ZnCu4 (No. 87)
functional: DFT (r2SCAN)
net magnetic moment μ: 0.00 μB/atom

Sn2Au2ThCa (No. 115)
functional: DFT (r2SCAN)
net magnetic moment μ: 0.00 μB/atom

Cd2PaVO6 (R3)
functional: DFT (r2SCAN)
net magnetic moment μ: 0.20 μB/atom

Pt2PdFe (No. 123), under uniaxial strain of +0.75% in the [110] direction
functional: LDA+SOC
net magnetic moment μ: 1.01 μB/atom